Computed values

Task: estimate the MACE-MPA-0 (machine-learned potential) result for RuCoNbTi (Imma, no. 74).
Answer: cell volume 235.1 Å³ and number of formula units Z 4

Q: What does optB88-vdW give for AlCu2Pt (R3m, no. 160)?
A: The unit cell volume (hexagonal axes) is 325.1 Å³, the number of formula units Z is 6 and the volume per atom is 13.55 Å³.

Q: What does PET-MAD-S 1.6+D3(BJ) (machine-learned potential) give for KrF3 (P2_1/c, no. 14)?
A: The unit cell volume (Z = 4) is 273.7 Å³.

Task: estimate the DFT-PBEsol result for GaHf2C (R-3m, no. 166).
Answer: unit cell volume (hexagonal axes, 12 atoms) 190.0 Å³ and volume per atom 15.83 Å³

Q: What does PBE0 give for cubic Laves phase Pt2Tm?
A: The volume of the conventional unit cell (Z = 8) is 437.0 Å³.

Q: What does DFT-PBEsol give for Be2SrSi2 (I4/mmm, no. 139)?
A: The unit cell volume is 157.9 Å³ and the number of formula units Z is 2.

Task: estimate the r2SCAN+rVV10 result for NiPt5Fe2 (I4/mmm).
Answer: cell volume 224.4 Å³, number of atoms in the cell 16 and volume per atom 14.02 Å³

Q: What does MACE-MPA-0 (machine-learned potential) give for NiCoTi4 (Cmmm, no. 65)?
A: The conventional cell volume is 175.0 Å³ and the number of formula units Z is 2.

Task: estimate the WC result for Sr2Pb (Fm-3m).
Answer: volume of the unit cell 509.3 Å³, number of atoms in the cell 12 and volume per atom 42.44 Å³

Task: estimate the SevenNet-l3i5 (machine-learned potential) result for ZnSiPSb (I2_12_12_1, no. 24).
Answer: unit cell volume (Z = 4) 371.3 Å³ and volume per atom 23.21 Å³

Q: What does PET-MAD-S 1.6 (machine-learned potential) give for InTi2C MAX phase?
A: The unit cell volume (8 atoms) is 120.1 Å³.

Q: What does DFT-r2SCAN give for cubic Laves phase Zn2Hf?
A: The volume of the conventional unit cell (Z = 8) is 386.3 Å³.

Task: estimate the HSE06+D3(BJ) result for C4H4TlI3N2 (P-1, no. 2).
Answer: cell volume (Z = 2) 560.3 Å³

Q: What does DFT-r2SCAN give for Na2Cr2As2H (I4/mmm)?
A: The cell volume V is 232.4 Å³ and the number of atoms in the cell is 14.

Task: estimate the SevenNet-l3i5 (machine-learned potential) result for PtCoSi (P63/mmc).
Answer: unit cell volume (6 atoms) 75.84 Å³

Q: What does LAK give for AgRb2SbI6 (P4/mmm, no. 123)?
A: The conventional cell volume is 460.4 Å³ and the number of formula units Z is 1.